Simulation summary

titanium vanadium boride (TiV₂B₂) (#65); DFT (r2SCAN); modulus of elasticity in shear 186 GPa; E-modulus 444 GPa
magnesium iridium silicide (Mg₂Ir₂Si) (#15), spin-restricted; DFT (r2SCAN); modulus of elasticity in shear 49 GPa; E-modulus 130 GPa
magnesium titanium carbide (Mg₂Ti₂C) (#164); DFT (r2SCAN); modulus of elasticity in shear 52 GPa; E-modulus 129 GPa
LiBr (lithium bromide) (#148); DFT (PBE); modulus of elasticity in shear 3 GPa; E-modulus 8 GPa [expt.: LiBr (NaCl structure, Fm-3m): Young's modulus 37.67 GPa (polycrystal, 298 K, Voigt-Reuss-Hill average of single-crystal constants, from single-crystal elastic constants); LiBr (rock salt, Fm-3m): shear modulus 15.06 GPa (295 K, Hill average of single-crystal elastic constants, ultrasonic pulse)]